SiO2 [Ama2]
functional: DFT (r2SCAN)
cell volume V (Z = 8): 365.5 Å³

EuGe2-type barium disilicide
functional: DFT (PBEsol)
unit-cell volume (Z = 1): 73.88 Å³

AlMgY [P-62m]
functional: DFT (r2SCAN)
unit cell volume (Z = 3): 213.6 Å³

hexagonal-diamond germanium [P63/mmc]
functional: DFT (LDA)
conventional cell volume: 87.28 Å³
number of atoms in the cell: 4

Pb5In3La2 [Cmmm]
functional: DFT (r2SCAN)
unit cell volume: 590.4 Å³
number of formula units Z: 2

CaTh2N2F4 [I4/mmm]
functional: DFT (r2SCAN)
unit cell volume (Z = 2): 275.6 Å³

PdSrBr6 [R-3m]
functional: PET-MAD-S 1.6 (machine-learned potential)
unit cell volume (hexagonal axes, Z = 3): 794.1 Å³

TcMoO5 [P4/n]
functional: r2SCAN+U
unit cell volume: 180.9 Å³
number of formula units Z: 2

GaInMg2Ba [I4mm]
functional: DFT (r2SCAN)
unit cell volume (10 atoms): 278.3 Å³

BeHg5Se4Te2 [P3m1]
functional: DFT (PBEsol)
cell volume V: 344.4 Å³
number of formula units Z: 1
volume per atom: 28.70 Å³

SnMgCs2S4 [I-42m]
functional: WC
cell volume V (16 atoms): 460.2 Å³
volume per atom: 28.76 Å³

InNaH4 [R-3m]
functional: rev-vdW-DF2
cell volume (hexagonal axes, Z = 3): 208.5 Å³

Mn2Hg2N [Cmmm]
functional: TPSS
unit-cell volume: 174.1 Å³
number of formula units Z: 2

AlCa3O [Pm-3m]
functional: HSE03
unit-cell volume (Z = 1): 113.2 Å³

Ta2CrS6 [C2/m]
functional: DFT (r2SCAN)
cell volume V (Z = 2): 376.2 Å³

InAgAu2 [Amm2]
functional: DFT (PBEsol)
unit cell volume: 283.4 Å³
number of atoms in the cell: 16

Tl3BiBr6 [P42/m]
functional: r2SCAN+rVV10
unit-cell volume: 659.4 Å³
number of formula units Z: 2

SrY2Mg9 [R-3m]
functional: DFT (r2SCAN)
conventional cell volume (hexagonal axes): 967.3 Å³
number of atoms in the cell: 36

MoTiSi4 [C2/m]
functional: PET-MAD-S 1.6 (machine-learned potential)
conventional cell volume: 334.5 Å³
number of atoms in the cell: 24

CuW2Ti2 [Cm]
functional: DFT (PBEsol)
cell volume (10 atoms): 150.9 Å³

Al2GaTi [I4/mmm]
functional: optB88-vdW
cell volume (8 atoms): 128.6 Å³
volume per atom: 16.08 Å³

rhombohedral Sn2K2O3
functional: DFT (LDA)
conventional cell volume (hexagonal axes, Z = 3): 413.0 Å³

BST50 [R3m]
functional: DFT (PBE)
cell volume (hexagonal axes): 385.1 Å³
number of atoms in the cell: 30
volume per atom: 12.84 Å³

Mg2AgAl [P63/mmc]
functional: DFT (r2SCAN)
volume of the unit cell: 154.0 Å³
number of atoms in the cell: 8
volume per atom: 19.25 Å³